Calculated properties

At the r2SCAN meta-GGA level, TaNiRh2 [P4/mmm] shows a reflectance at 450 nm of 62 %, a reflectance at 550 nm of 62 %, a reflectance at 633 nm of 60 % and a reflectance at 650 nm of 59 %.